Calculated properties

Zr-Au-Sn compound Zr6AuSn in Pm-3, Sn-site Ga (Ga_Sn), 1 out of 4 / PET-OMat-S (machine-learned potential) / substitution energy 0.3 eV
Hf2Se3Te in P3m1, As substituting for Te (site 1 of 2), 1 in 8 / rVV10 / substitution energy 0.8 eV
rocksalt lead(II) selenide, Pb-site Y (Y_Pb), 1 out of 16 / HSE06 (remark: doubtful) / substitution energy -3.0 eV
SrHfO3 in Cmcm, Rb substituting for Sr (4-fold site), 1 in 8 / vdW-DF-C09 (remark: doubtful: it includes the strain energy of another functional's geometry) / substitution energy 4.7 eV
gamma-YDS, Si-site In (In_Si), 1 out of 8 / SevenNet-l3i5 (machine-learned potential) / substitution energy 6.5 eV
Ir-Pt-Ni-Al compound IrPtNi2Al4 in Cm, Ni-site Pd (Pd_Ni) (next to 8 Al, 4 Ir, 1 Ni and 1 Pt), 1 out of 8 / PET-OMat-S (machine-learned potential) / substitution energy -0.3 eV
Sc4AsSe3 in I4/mmm, As-site Si (Si_As), 1 out of 4 / TM (remark: doubtful: it includes the strain energy of another functional's geometry) / substitution energy 1.1 eV
A15 Mo3Si in Pm-3n, Pb substituting for Si, 1 in 8 / PBEsol / substitution energy 3.4 eV